DFT results

Within MACE-MPA-0 (machine-learned potential), Ti4MgO8 in R-3m is found to have a unit-cell volume (hexagonal axes, Z = 3) of 452.7 Å³. Within r2SCAN+rVV10, VCr3Cu2S8 in R-3m is found to have a unit-cell volume (hexagonal axes, Z = 3) of 708.0 Å³. MoB2O6 in C2 was studied in r²SCAN, where its unit-cell volume equals 194.0 Å³ and its number of formula units Z equals 2. Pt4GeSi3 in Pm was studied in SevenNet-l3i5 (machine-learned potential), where its unit-cell volume (8 atoms) equals 126.9 Å³. Within r2SCANh, Mg2Ca in P63/mmc is found to have a unit-cell volume (Z = 4) of 340.4 Å³. Within r²SCAN, NbO5P in Pnma is found to have a unit-cell volume (28 atoms) of 366.5 Å³. Within PET-OMat-S (machine-learned potential), Ru3Nb2Y in P4/mmm is found to have a unit-cell volume of 105.0 Å³ and a number of formula units Z of 1. Within PBEsol, Sn in Pm-3m is found to have a unit-cell volume (1 atom) of 27.81 Å³. Within HSE06, ZnPbCdMgSe4 in I-4 is found to have a unit-cell volume (16 atoms) of 464.7 Å³. YInN2 in R-3m was studied in PBEsol, where its unit-cell volume (hexagonal axes) equals 322.1 Å³ and its number of atoms in the cell equals 24. Within PBE, In2PAs in I-42d is found to have a unit-cell volume (16 atoms) of 447.9 Å³ and a volume per atom of 27.99 Å³. Ga2TeSe in P-6m2 was studied in HSE06+D3, where its unit-cell volume equals 222.5 Å³ and its number of formula units Z equals 2.